First-principles data

HfZrPt12In2 (space group I4/mmm); DFT-PBEsol; conventional cell volume: 508.7 Å³; number of atoms in the cell: 32
WC-type ZrSe; PET-MAD-S 1.6 (machine-learned potential); conventional cell volume: 40.62 Å³; number of formula units Z: 1
In₅P₃As₂ (space group #160); DFT-PBE; conventional cell volume (hexagonal axes): 844.2 Å³; number of atoms in the cell: 30
CuMg (space group #99); vdW-DF2; conventional cell volume (Z = 3): 99.80 Å³